First-principles data

Formula, Symmetry, Functional, Result
monoclinic Mo2Nb2CN3, P2/m, SevenNet-0 (machine-learned potential), unit-cell volume 86.09 Å³; number of atoms in the cell 8
orthorhombic SnAuNa, Pnma, PBE, unit cell volume 291.0 Å³; number of atoms in the cell 12
trigonal Ca7Ba2, P-31m, r²SCAN, volume of the unit cell (9 atoms) 427.4 Å³
monoclinic Ga2PdBr8, C2/m, r2SCAN+rVV10, volume of the conventional unit cell (22 atoms) 681.8 Å³
HfZrSe2S2, P3m1, r2SCAN+rVV10, unit cell volume 144.0 Å³; number of atoms in the cell 6; volume per atom 24.00 Å³
Na2SeO3, P321, MACE-MPA-0+D3(BJ) (machine-learned potential), cell volume V 169.8 Å³; number of atoms in the cell 12; volume per atom 14.15 Å³
monoclinic W3Ta2, C2/m, AM05, volume of the unit cell (10 atoms) 163.4 Å³; volume per atom 16.34 Å³
RbScCr4Te8, C2/m, r²SCAN, volume of the unit cell (Z = 2) 803.3 Å³; volume per atom 28.69 Å³